AlB2P2As (I-4m2) | AM05 | unit cell volume 179.9 Å³ | number of atoms in the cell 12 | volume per atom 14.99 Å³
La₇C₃₆O₆ (P3̄1m, trigonal) | r2SCAN+rVV10 | unit cell volume 593.4 Å³ | number of atoms in the cell 49